compound, symmetry, method, result
In₃GaP₄, No. 156, GFN1-xTB (tight binding), conventional cell volume 202.7 Å³; number of formula units Z 1
Sn₅Si, No. 156, PBEsol, unit cell volume (Z = 1) 191.9 Å³